First-principles data

formula	functional	remark	work function of the parted electrode [eV]	unrelaxed work of separation [J/m²]
Co3Mg/a-HfO2 gate stack	r2SCAN	a learned potential made the glass	3.450	2.541